HfW4O12 [P-1] / DFT-HSE06 / cell volume (Z = 1) 207.4 Å³
WMo$_2$O$_8$ [C2/m] / MACE-MPA-0 (machine-learned potential) / unit-cell volume 391.5 Å³ / number of atoms in the cell 22